First-principles data

## barium strontium calcium sulfide (BaSrCaS3) (C2/m)
hybrid DFT (HSE06) results
volume of the conventional unit cell (Z = 4): 666.6 Å³

## HgGaTeI (P3m1)
HSE06+D3(BJ) results
unit cell volume: 126.4 Å³
number of formula units Z: 1

## Hf-Os-Cu compound Hf3OsCu2 (P-3m1)
DFT (r2SCAN) results
unit-cell volume: 101.3 Å³
number of atoms in the cell: 6

## rock-salt NaBr (Fm-3m)
DFT-PBEsol results
volume of the conventional unit cell (8 atoms): 208.6 Å³

## Rb2Sn2SbBi (Cm)
DFT (r2SCAN) results
volume of the conventional unit cell: 481.7 Å³
number of atoms in the cell: 12
volume per atom: 40.14 Å³

## barium zirconium tin oxide (Ba2ZrSnO6) (P4/mmm)
DFT-PBE results
volume of the unit cell: 151.7 Å³
number of atoms in the cell: 10
volume per atom: 15.17 Å³

## La4O5Te (I-4m2)
hybrid DFT (HSE06) results
cell volume V (20 atoms): 407.6 Å³

## titanium trisulphide (TiS3) (P21/m)
hybrid DFT (HSE06) results
volume of the unit cell (Z = 2): 160.2 Å³

## Na2Gd2HfSi3O12 (Ibca)
DFT (r2SCAN) results
unit-cell volume: 1933 Å³
number of formula units Z: 8

## ordered HfSnSe0.5S0.5 (P4mm)
DFT-PBEsol results
conventional cell volume: 122.3 Å³
number of atoms in the cell: 6

## Zr-Ti-Pd compound ZrTiPd (P4/mmm)
r2SCAN-L results
unit cell volume (Z = 2): 109.0 Å³

## magnesium orthovanadate (Mg3V2O8) (R-3m)
DFT (r2SCAN) results
volume of the conventional unit cell (hexagonal axes, 39 atoms): 435.2 Å³

## ZrNb6N7 (R-3m)
DFT-PBEsol results
volume of the conventional unit cell (hexagonal axes): 447.7 Å³
number of formula units Z: 3

## barium ruthenium phosphide (Ba3Ru2P4) (C2/c)
DFT (r2SCAN) results
unit cell volume (Z = 16): 3743 Å³

## Nb3PtS6Se2 (P3m1)
r2SCAN+rVV10 results
volume of the unit cell: 245.2 Å³
number of atoms in the cell: 12

## gallium titanium oxide (GaTi15O32) (P-4m2)
DFT-PBEsol results
unit cell volume (48 atoms): 543.4 Å³
volume per atom: 11.32 Å³